First-principles data

crystal  symmetry  system  method  remark  result
Fr<sub>2</sub>SSe<sub>2</sub>V  C2/m  -  r²SCAN+rVV10  -  ΔE<sub>hull</sub> 8 meV per atom; ρ<sub>calc</sub> 5.14 g/cm^3; ΔE<sub>f</sub> with SOC -1.302 eV/atom
Hf<sub>3</sub>S<sub>5</sub>Te  P31m  -  vdW-DF-C09  without LO-TO splitting  highest phonon wavenumber at q = 0 (without LO–TO splitting) 320 cm^-1
Cs<sub>2</sub>F<sub>6</sub>Sn  P-3m1  -  r2SCAN meta-GGA  -  wavenumber of the highest-lying longitudinal polar phonon 577 cm^-1
CaNPd  P4<sub>2</sub>/mmc  -  r2SCAN meta-GGA  -  450 nm reflectance 29 %; 550 nm reflectance 30 %; 633 nm reflectance 39 %; 650 nm reflectance 40 %
Co<sub>5</sub>Pt<sub>4</sub>  I4/mmm  -  PET-OMat-S (machine-learned potential)  -  heat of formation -0.1 eV/atom
B<sub>3</sub>Ca<sub>4</sub>NaO<sub>9</sub>  Ama2  electrons in the conduction band  HSE06 + SOC  -  Seebeck coefficient at room temperature and a carrier concentration of 1e+18 cm⁻³ -418 μV K⁻¹; Seebeck coefficient at room temperature and a carrier concentration of 1e+19 cm⁻³ -226 μV K⁻¹; Seebeck coefficient at room temperature and a carrier concentration of 1e+20 cm⁻³ -76 μV K⁻¹
(010)-oriented Ba<sub>2</sub>Cd<sub>2</sub>Sb<sub>3</sub> surface  C2/m  terminated by Ba<sub>2</sub>Cd<sub>2</sub>Sb<sub>3</sub> over Ba<sub>2</sub>Cd<sub>2</sub>Sb<sub>3</sub>  r²SCAN+rVV10  -  surface formation energy 0.7 J/m2
tetragonal AlGaAs<sub>2</sub>(001) [zincblende (100)] on sulvanite-type Cu<sub>3</sub>VSe<sub>4</sub>(100)  -  -  r²SCAN+rVV10  -  shortest film–substrate distance 2.34 angstrom
Cu2HgSnTe4  I-42m  Zr substituting for Hg, 1 in 4  r2SCAN meta-GGA  doubtful  total spin magnetic moment of the cell 0.445 μB; max. atomic spin moment m<sub>s</sub> 0.222 μB
MgHf2Rh2  P4/mbm  -  r2SCAN meta-GGA  -  ρλ along the worst axis 22.4 ×10⁻¹⁶ Ω m²
Sc8CSe3S3  R-3m  -  r2SCAN meta-GGA  -  ρλ along the worst axis 42.9 ×10⁻¹⁶ Ω m²
Sc2SnTe4  C2/m  at 300 K  r²SCAN+rVV10  -  median heat-carrier MFP 16 nm; thermal-conductivity-weighted median phonon group velocity 1.6 km s⁻¹; median lifetime of the phonons responsible for heat conduction 9.8 ps
quadruple perovskite Cu<sub>3</sub>O<sub>12</sub>Sn<sub>4</sub>Sr  -  gap: HSE06, wavelength: 325, period: 89, width: 27, height: 134  Meep, on r²SCAN+U with the gap of HSE06  -  extinction ratio of the wire-grid polariser at a wavelength of 325 nm 1.2 dB; wire-grid polarizer transmittance at 325 nm 94 %
As<sub>5</sub>Ga<sub>7</sub>Sb<sub>2</sub>  R3m  -  r2SCAN meta-GGA  -  heat of formation -0.4 eV/atom
Ba<sub>2</sub>Br<sub>6</sub>Pd  P2<sub>1</sub>/c  -  r²SCAN+rVV10 shifted to the HSE06 gap  -  static refractive index n(0) 2.01; clamped-ion dielectric permittivity ε(∞) 4.05; refractive index n (λ = 589 nm) 2.16; static electronic birefringence 0.174; birefringence at a wavelength of 589 nm 0.290; E<sub>onset</sub> (direct absorption, α = 1/μm) 2.36 eV
I<sub>2</sub>PbY<sub>2</sub>  R-3m  -  r²SCAN+rVV10  -  mean energy of the filled iodine 5p states measured from the valence band edge -4.07 eV
InO<sub>4</sub>P  Cmmm  under +5.4% shear between [010] and [100]  HSE06 hybrid DFT  doubtful: two programs disagree under PBEsol  min. optical phonon freq. at Γ (imag. as negative) 41.67 cm^-1
Hf3Nb2Sn3  P63/mcm  -  r2SCAN meta-GGA  -  electronic DOS at the Fermi energy 0.66 per eV per atom
Co<sub>2</sub>Fe<sub>3</sub>Ni<sub>7</sub>  C2  under biaxial strain of +1% in the (001) plane  DFT (PBEsol)  -  density of states within about 0.4 eV of the Fermi energy 0.850 states/eV per atom; spin polarisation near the Fermi level -50.45 %; max. atomic spin moment m<sub>s</sub> 2.772 μB; E(ε) − E(0) 3.099 meV per atom; avg. in-plane stress (+ = tension) 4.447 GPa
NaBiCu2F8  I422  -  r²SCAN+U  -  zz component of the Na electric-field-gradient tensor in its principal axis system 0.29 ×10²¹ V/m²; asymmetry parameter of the electric field gradient at Na 0.00; magnitude of C<sub>Q</sub>(Na) 0.718 MHz; position of the highest-frequency peak in the sodium NQR spectrum 0.359 MHz; zz component of the Bi electric-field-gradient tensor in its principal axis system 3.33 ×10²¹ V/m²; asymmetry parameter of the electric field gradient at Bi 0.00
Bi2WO6  P42/mnm  -  r2SCAN meta-GGA  -  computed lowest direct bandgap 2.13 eV; computed E<sub>g</sub>^SOC 1.45 eV
RbLiS  P4/nmm  -  r2SCAN meta-GGA  -  clamped-ion dielectric permittivity ε(∞) 3.51; ε<sub>ion</sub> 4.42; optical index n 1.87; birefringence 0.033; below-bandgap Fresnel reflectance 0.092; clamped-ion polarisability 7.68 Å³ per formula unit
YZrIn  I4mm  -  HISS  -  average volume per atom 26 Å³ per atom
Al<sub>2</sub>Pd<sub>3</sub>Y<sub>3</sub>  P6<sub>3</sub>/mcm  -  r2SCAN meta-GGA  -  real part of the dielectric function at 633 nm -4.2; imaginary permittivity ε″ at 633 nm 18